Formula	Space group	Functional	Result
Y6SiP2S3	C2/m	r2SCAN meta-GGA	nearest-neighbour Y–P distance 2.78 Å; nearest-neighbour Y–Si distance 2.80 Å; nearest-neighbour Y–S distance 2.84 Å
Ag4Pd3Sc2	C2/m	r2SCAN meta-GGA	nearest-neighbour Sc–Pd distance 2.72 Å; minimum Ag–Ag interatomic distance 2.78 Å; nearest-neighbour Pd–Ag distance 2.81 Å
AuPd14Y	P4/mmm	r2SCAN meta-GGA	minimum Pd–Pd interatomic distance 2.77 Å; nearest-neighbour Pd–Au distance 2.79 Å; nearest-neighbour Y–Pd distance 2.79 Å
C2H10N12O	P-1	r2SCAN+rVV10	nearest-neighbour H–N distance 1.02 Å; nearest-neighbour O–N distance 1.30 Å; minimum N–N interatomic distance 1.31 Å; nearest-neighbour C–N distance 1.33 Å
Fe3Ni2	Immm	r2SCAN meta-GGA	nearest-neighbour Fe–Ni distance 2.48 Å
IrRh6Fe	P4/mmm	r2SCAN meta-GGA	nearest-neighbour Fe–Rh distance 2.68 Å; nearest-neighbour Rh–Ir distance 2.68 Å; minimum Rh–Rh interatomic distance 2.68 Å
GaZn2CoBa	P4/mmm	r2SCAN meta-GGA	nearest-neighbour Co–Ga distance 2.30 Å; nearest-neighbour Co–Zn distance 2.39 Å; nearest-neighbour Ba–Zn distance 3.32 Å
GaInBa2Se5	Cmc21	r2SCAN+rVV10	nearest-neighbour Ga–Se distance 2.37 Å; nearest-neighbour In–Se distance 2.60 Å; nearest-neighbour Ba–Se distance 3.22 Å
Co2TaZr	Amm2	r2SCAN meta-GGA	nearest-neighbour Ta–Co distance 2.58 Å; nearest-neighbour Zr–Co distance 2.59 Å
BaMn2Am2O7	I4/mmm	r2SCAN+U	nearest-neighbour Mn–O distance 1.96 Å; nearest-neighbour Am–O distance 2.30 Å; nearest-neighbour Ba–O distance 2.76 Å
Sn2YCa	Pmc21	r2SCAN meta-GGA	minimum Sn–Sn interatomic distance 2.93 Å; nearest-neighbour Ca–Sn distance 3.11 Å; nearest-neighbour Y–Sn distance 3.20 Å
Cd2Sr	Imma	r2SCAN meta-GGA	minimum Cd–Cd interatomic distance 2.93 Å; nearest-neighbour Sr–Cd distance 3.48 Å